Simulation summary

Task: estimate the r2SCAN result for Gd4GeO8 (space group Pnma).
Answer: energy above hull 0.0 meV/atom, cohesive energy 6.63 eV/atom and density 7.51 g/cm³
As measured, Gd4GeO8 (phase not stated) has a density of 7.77 g/cm³.

Task: estimate the r²SCAN+rVV10 result for Rb₂CuCl₃ (space group Pnma, no. 62).
Answer: energy above hull 5 meV/atom, cohesive energy 3.36 eV/atom and density 3.42 g/cm³

Task: estimate the r2SCAN result for TeSO4 (space group Ima2).
Answer: energy above hull 92 meV/atom, cohesive energy 3.82 eV/atom, density 4.11 g/cm³ and formation energy with spin-orbit coupling -1.042 eV/atom

Task: estimate the r²SCAN+rVV10 result for RbSH·H2O (space group Cmc21).
Answer: energy above hull 14 meV/atom, cohesive energy 3.28 eV/atom and density 2.37 g/cm³

Q: What does r2SCAN give for CuGaCr₄S₈ (space group F4̄3m, no. 216)?
A: The energy above hull is 0.0 meV/atom, the cohesive energy is 4.16 eV/atom and the density is 4.04 g/cm³.

Task: estimate the r²SCAN+rVV10 result for C₁₂H₁₆CuN₂O₈ (space group P1̄, no. 2).
Answer: energy above hull 165 meV/atom, cohesive energy 4.78 eV/atom and density 1.90 g/cm³

Q: What does r²SCAN+rVV10 give for BaAl₂Cl₈ (space group P2/c, no. 13)?
A: The energy above hull is 0.0 meV/atom, the cohesive energy is 4.02 eV/atom and the density is 2.43 g/cm³.

Q: What does r2SCAN give for Tm₆WO₁₂ (space group R3̄, no. 148) (remark: 4f levels left out)?
A: The energy above hull is 0.0 meV/atom, the density is 9.48 g/cm³ and the formation energy with spin-orbit coupling is -3.714 eV/atom.

Task: estimate the r2SCAN result for CdPa₂PuO₈ (space group I4̄m2, no. 119).
Answer: energy above hull 0.0 meV/atom, cohesive energy 6.71 eV/atom and density 10.09 g/cm³

Q: What does r2SCAN give for Li₁₁TiP₅ (space group Cm, no. 8)?
A: The energy above hull is 19 meV/atom, the cohesive energy is 3.12 eV/atom and the density is 1.78 g/cm³.

Q: What does r2SCAN give for K3BS3O12 (space group Ibca)?
A: The energy above hull is 0.0 meV/atom, the cohesive energy is 4.63 eV/atom and the density is 2.44 g/cm³.

Task: estimate the r2SCAN result for MoO3 (space group Pc).
Answer: energy above hull 15 meV/atom, cohesive energy 5.59 eV/atom and density 4.40 g/cm³
In experiments on MoO3 (orthorhombic, Pnma), the density is 4.692 g/cm³. In experiments on MoO3 (rhombic, Pnma), the cohesive energy is 5.5367 eV per atom (0 K).

Q: What does r2SCAN give for CaTi₃O₇ (space group Pnma, no. 62)?
A: The energy above hull is 92 meV/atom, the cohesive energy is 6.57 eV/atom and the density is 3.37 g/cm³.

Task: estimate the r²SCAN+rVV10 result for Fr2KTlCl6 (space group Fm-3m).
Answer: energy above hull 2 meV/atom, density 4.48 g/cm³ and formation energy with spin-orbit coupling -1.813 eV/atom

Q: What does r²SCAN+rVV10 give for Rb₃Tm₂SbTe₆ (space group C2/m, no. 12) (remark: 4f levels left out)?
A: The energy above hull is 0.0 meV/atom and the density is 5.66 g/cm³.

Task: estimate the r²SCAN+rVV10 result for C₉H₁₃Cl₂NO₂ (space group P2₁, no. 4).
Answer: energy above hull 234 meV/atom, cohesive energy 4.45 eV/atom and density 1.56 g/cm³